## NbTaY₂O₈ in I4̄, superlattice with 1/1 periodicity
DFT-r2SCAN results
strong-absorption onset (α = 10 μm⁻¹): 4.816 eV
589 nm reflectivity: 13.96 %
index of refraction n for 589 nm light: 2.193
imaginary part of the refractive index at 589 nm: 0.000
index of refraction n for 193 nm light: 2.422

## chalcopyrite MgSiAs2 in I-42d, +0.75% shear strain between [100] and [001]
DFT-PBEsol results
strong-absorption onset (α = 10 μm⁻¹): 2.153 eV
589 nm reflectivity: 40.54 %
index of refraction n for 589 nm light: 4.479
imaginary part of the refractive index at 589 nm: 0.338
index of refraction n for 193 nm light: 1.268
imaginary part of the refractive index at 193 nm: 2.527

## AlBiCu₂Se₄ in I4̄2m
PBE0 results
strong-absorption onset (α = 10 μm⁻¹): 2.909 eV
589 nm reflectivity: 26.06 %
index of refraction n for 589 nm light: 3.086
imaginary part of the refractive index at 589 nm: 0.002
index of refraction n for 193 nm light: 2.554
imaginary part of the refractive index at 193 nm: 1.982

## Zn₂PbCs₂S₄ in C2/m, biaxially strained by +0.8% in the (001) plane
revPBE0 results
strong-absorption onset (α = 10 μm⁻¹): 4.410 eV
589 nm reflectivity: 15.22 %
index of refraction n for 589 nm light: 2.279
imaginary part of the refractive index at 589 nm: 0.000
index of refraction n for 193 nm light: 2.265
imaginary part of the refractive index at 193 nm: 1.540

## Pt₂ZrS₄Se₂ in P3m1
DFT-HSE06 results
strong-absorption onset (α = 10 μm⁻¹): 1.876 eV
589 nm reflectivity: 46.31 %
index of refraction n for 589 nm light: 5.040
imaginary part of the refractive index at 589 nm: 1.035
index of refraction n for 193 nm light: 2.297
imaginary part of the refractive index at 193 nm: 1.623

## Sn5S2SeTe2 in I4mm
evGW0@r2SCAN results
remark: doubtful
strong-absorption onset (α = 10 μm⁻¹): 0.568 eV

## VBi₂AsO₈ in I4̄
DFT-HSE06 results
strong-absorption onset (α = 10 μm⁻¹): 3.765 eV
589 nm reflectivity: 16.72 %
index of refraction n for 589 nm light: 2.383
imaginary part of the refractive index at 589 nm: 0.000
index of refraction n for 193 nm light: 2.600
imaginary part of the refractive index at 193 nm: 1.242

## RuBaSbO₆ in P312
DFT-r2SCAN results
strong-absorption onset (α = 10 μm⁻¹): 2.498 eV
589 nm reflectivity: 19.37 %
index of refraction n for 589 nm light: 2.571
imaginary part of the refractive index at 589 nm: 0.048
index of refraction n for 193 nm light: 2.063
imaginary part of the refractive index at 193 nm: 1.182